compound & space group & theory & result \\
\hline
Al2 In4 Sr3 & Cm & r2SCAN meta-GGA & unit cell volume 1016 Å³; number of formula units Z 4 \\
Al1 N3 W2 & P$\bar{6}$m2 & GGA-PBEsol & cell volume V 58.69 Å³; number of formula units Z 1 \\
Mg2 Pt1 Sr1 & Cmcm & HSE06 hybrid DFT & unit-cell volume 401.7 Å³; number of atoms in the cell 16 \\
Pb1 Si1 Zr2 & Pmn2$_1$ & GGA-PBE & unit cell volume 172.1 Å³; number of atoms in the cell 8 \\
H8 Hf3 Se4 Zr1 & R3m & WC & unit cell volume (hexagonal axes, 48 atoms) 564.2 Å³; volume per atom 11.76 Å³ \\
C1 Te2 Zr2 & R$\bar{3}$m & r2SCAN+rVV10 & cell volume V (hexagonal axes) 330.9 Å³; number of formula units Z 3 \\
wurtzite AlAs & P6$_3$mc & PET-MAD-S 1.6 (machine-learned potential) & unit cell volume 91.81 Å³; number of formula units Z 2 \\
antifluorite Na2Se & Fm-3m & PET-OMat-S (machine-learned potential) & unit-cell volume 322.1 Å³; number of formula units Z 4 \\
In1 Li3 & Fm$\bar{3}$m & PBE+D3(BJ) & conventional cell volume 270.6 Å³; number of formula units Z 4 \\
TaNbC2 & Imma & PET-MAD-S 1.6 (machine-learned potential) & volume of the unit cell 358.7 Å³; number of atoms in the cell 32; volume per atom 11.21 Å³ \\
Mo1 Nb5 & Cmmm & HSE06 hybrid DFT & unit cell volume 208.4 Å³; number of atoms in the cell 12; volume per atom 17.37 Å³ \\
Ba1 F6 Ge1 & R$\bar{3}$m & WC & unit cell volume (hexagonal axes) 329.2 Å³; number of formula units Z 3 \\
Al1 As3 Ga4 Sb2 & Imm2 & HSE06 hybrid DFT & volume of the unit cell 503.6 Å³; number of atoms in the cell 20; volume per atom 25.18 Å³ \\
Pr2Co14Al3 & R-3m & GGA-PBE & unit cell volume (hexagonal axes) 764.9 Å³; number of formula units Z 3; volume per atom 13.42 Å³ \\
zinc-blende ZnS & F$\bar{4}$3m & r2SCAN+D4 & cell volume V 154.9 Å³; number of atoms in the cell 8 \\
B2 Ca1 Cu2 O6 & I$\bar{4}$2m & r2SCAN+U & conventional cell volume 501.2 Å³; number of formula units Z 4; volume per atom 11.39 Å³ \\